First-principles data

* LiMgZnTa2N5 [Cc]: r2SCAN cell volume V 514.8 Å³, number of atoms in the cell 40
* FeCoB₂ [Amm2, orthorhombic]: PBE cell volume 62.96 Å³, number of formula units Z 2, volume per atom 7.870 Å³
* CuGePS [R3m, rhombohedral]: PET-OMAD-S (machine-learned potential) volume of the unit cell (hexagonal axes) 221.3 Å³, number of atoms in the cell 12, volume per atom 18.44 Å³
* ferroelectric orthorhombic hafnium oxide: PBEsol unit cell volume (Z = 4) 132.6 Å³, volume per atom 11.05 Å³
* NaCuO [I4/mmm, tetragonal]: r2SCAN volume of the conventional unit cell (Z = 8) 357.1 Å³
* lanthanum lutetium oxide [Pm3̄m, cubic]: r2SCAN conventional cell volume (Z = 1) 75.45 Å³
* Na3Bi [P63/mmc]: r²SCAN+rVV10 cell volume 223.6 Å³, number of formula units Z 2
* Lu₂Ni₂In [Cmmm, orthorhombic]: r2SCAN volume of the unit cell 190.3 Å³, number of formula units Z 2, volume per atom 19.03 Å³
* InAl2AsPSb [C2]: PET-MAD-S 1.6 (machine-learned potential) unit cell volume 617.5 Å³, number of atoms in the cell 24, volume per atom 25.73 Å³
* sodium zinc orthosilicate [Pc, monoclinic]: HSE06 volume of the unit cell 201.8 Å³, number of formula units Z 2, volume per atom 12.61 Å³
* SrNiBr₆ [R3̄, rhombohedral]: AM05 unit cell volume (hexagonal axes) 662.0 Å³, number of formula units Z 3
* CsCaHCl₂ [P4/mmm, tetragonal]: PET-MAD-S 1.6 (machine-learned potential) unit cell volume 137.9 Å³, number of formula units Z 1
* Zn2ScPd3 [P4/mmm]: BEEF-vdW conventional cell volume (Z = 1) 96.26 Å³
* CuAg₃ [Pm3̄m, cubic]: r²SCAN+D3(BJ)-ATM unit cell volume 62.89 Å³, number of atoms in the cell 4
* Cs2Li4ReO6 [P-3m1]: r2SCAN volume of the conventional unit cell 171.6 Å³, number of atoms in the cell 13
* TiGa [Pnma, orthorhombic]: HSE06 cell volume (Z = 4) 125.1 Å³
* La5Ge3P [P63/mcm]: r2SCAN cell volume (18 atoms) 527.0 Å³
* NaLu₂HF₆ [C2/m, monoclinic]: HSE06 volume of the unit cell 1009 Å³, number of atoms in the cell 80
* LaCo₄B [P6/mmm, hexagonal]: r2SCAN cell volume 156.0 Å³, number of formula units Z 2
* Y₂GaSn₂ [C2/m, monoclinic]: MACE-MPA-0 (machine-learned potential) cell volume V 259.1 Å³, number of atoms in the cell 10
* MnCu5 [C2/m]: r2SCAN cell volume V (12 atoms) 143.8 Å³
* gold [Im3̄m, cubic]: OFR2 unit-cell volume (2 atoms) 34.48 Å³
* SrB₂O₃F₂ [P31m, trigonal]: HSE06 volume of the conventional unit cell (8 atoms) 80.21 Å³
* HfSn₂S₂Se₄ [Cm, monoclinic]: rev-vdW-DF2 unit-cell volume (Z = 2) 451.1 Å³, volume per atom 25.06 Å³